Simulation summary

When La3Sn4Ge2 in C2/m is calculated with DFT (r2SCAN), the volume of the conventional unit cell is 503.6 Å³, the number of atoms in the cell is 18 and the volume per atom is 27.98 Å³.

When Ag3BrS in Pm-3m, No. 221 is calculated with r²SCAN+rVV10, the volume of the conventional unit cell is 113.2 Å³ and the number of atoms in the cell is 5.

We ran DFT (r2SCAN) on wurtzite ZnS in P63mc and found that its volume of the conventional unit cell (4 atoms) is 78.29 Å³.

We ran r²SCAN+rVV10 on BeF6Ni in P21/c, No. 14 and found that its volume of the conventional unit cell (32 atoms) is 325.4 Å³.

When AlGa2N2P in P63mc, No. 186 is calculated with r²SCAN+rVV10, the volume of the conventional unit cell is 166.6 Å³ and the number of formula units Z is 2.

We ran DFT (r2SCAN) on MnSbTi in Pnma, No. 62 (remark: doubtful) and found that its volume of the conventional unit cell (Z = 4) is 220.1 Å³ and its volume per atom is 18.34 Å³.

We ran PET-MAD-S 1.6 (machine-learned potential) on In8SSeTe6 in Cmm2, No. 35 and found that its volume of the conventional unit cell is 1018 Å³ and its number of atoms in the cell is 32.

We ran DFT (PBEsol) on BiCo2GaNb2 in I-42d, No. 122 and found that its volume of the conventional unit cell (Z = 4) is 399.5 Å³ and its volume per atom is 16.65 Å³.

When Zn2Ti2SnO8 in C2/m is calculated with hybrid DFT (HSE06), the volume of the conventional unit cell is 302.8 Å³ and the number of formula units Z is 2.

We ran SevenNet-0 (machine-learned potential) on CaLaCu2As2 in P-3m1 and found that its volume of the conventional unit cell is 124.5 Å³ and its number of formula units Z is 1.

When BrO2RaTl in P4mm, No. 99 is calculated with r²SCAN+rVV10, the volume of the conventional unit cell is 124.2 Å³, the number of atoms in the cell is 5 and the volume per atom is 24.84 Å³.

When Ge4S2SeTe in I-4m2, No. 119 is calculated with DFT (PBE), the volume of the conventional unit cell is 362.5 Å³ and the number of formula units Z is 2.

When MgGa2O4 in R3m is calculated with DFT (r2SCAN), the volume of the conventional unit cell (hexagonal axes, 42 atoms) is 430.1 Å³ and the volume per atom is 10.24 Å³.

We ran r²SCAN+rVV10 on Ca2O3V in P-3m1, No. 164 and found that its volume of the conventional unit cell is 72.30 Å³ and its number of atoms in the cell is 6.

When In3NAs2 in P3m1 is calculated with mBEEF, the volume of the conventional unit cell (6 atoms) is 144.3 Å³.

When AcCs2LaSe4 in P2/m, No. 10 is calculated with hybrid DFT (HSE06), the volume of the conventional unit cell is 301.0 Å³ and the number of formula units Z is 1.

We ran PET-OMat-S (machine-learned potential) on ordered Al0.25Ga0.75N in P3m1, No. 156 and found that its volume of the conventional unit cell (8 atoms) is 91.76 Å³ and its volume per atom is 11.47 Å³.

We ran DFT (r2SCAN) on Nb3O8W in P2/m, No. 10 and found that its volume of the conventional unit cell is 139.3 Å³ and its number of formula units Z is 1.

When AsIn4N3 in Pmm2, No. 25 is calculated with DFT (PBEsol), the volume of the conventional unit cell (Z = 1) is 143.9 Å³ and the volume per atom is 17.99 Å³.

When CSi9 in Cm, No. 8 is calculated with DFT (PBE), the volume of the conventional unit cell is 366.4 Å³ and the number of atoms in the cell is 20.

When S4WZn3 in P-43m, No. 215 is calculated with DFT (r2SCAN), the volume of the conventional unit cell is 159.1 Å³, the number of formula units Z is 1 and the volume per atom is 19.89 Å³.

When B2K3O12Ta3 in P-62m, No. 189 is calculated with DFT (r2SCAN), the volume of the conventional unit cell (Z = 1) is 262.0 Å³.

We ran DFT (r2SCAN) on L10 FePd in P4/mmm and found that its volume of the conventional unit cell (2 atoms) is 27.38 Å³.

We ran DFT (PBE) on AlRhV in P-62m, No. 189 and found that its volume of the conventional unit cell is 127.0 Å³ and its number of atoms in the cell is 9.